Nb<sub>2</sub>CrFe (space group Fm-3m) was studied in r²SCAN, where its plasma frequency equals 3.93 eV, its rms Fermi velocity equals 4.31 ×10⁵ m/s and its resistivity times mean free path equals 15.5 ×10⁻¹⁶ Ω m².
Mn<sub>2</sub>Rh<sub>3</sub>Sn (space group Cmmm) was studied in r²SCAN, where its plasma frequency equals 3.78 eV, its rms Fermi velocity equals 6.16 ×10⁵ m/s, its resistivity times mean free path equals 22.4 ×10⁻¹⁶ Ω m², its lowest plasma frequency equals 3.24 eV, its highest plasma frequency equals 4.11 eV and its resistivity times mean free path along best axis equals 19.1 ×10⁻¹⁶ Ω m².
Within r²SCAN, Hf4CuP (space group P4/mcc) is found to have a plasma frequency of 3.11 eV, a rms Fermi velocity of 2.94 ×10⁵ m/s, a resistivity times mean free path of 16.8 ×10⁻¹⁶ Ω m², a lowest plasma frequency of 2.72 eV, a highest plasma frequency of 3.78 eV and a resistivity times mean free path along best axis of 13.2 ×10⁻¹⁶ Ω m².
Within r2SCAN+rVV10, KCuPuSeS<sub>2</sub> (space group P2<sub>1</sub>/m) is found to have a plasma frequency of 0.87 eV, a rms Fermi velocity of 1.17 ×10⁵ m/s, a resistivity times mean free path of 107 ×10⁻¹⁶ Ω m², a lowest plasma frequency of 0.08 eV, a highest plasma frequency of 1.41 eV and a resistivity times mean free path along best axis of 52.7 ×10⁻¹⁶ Ω m².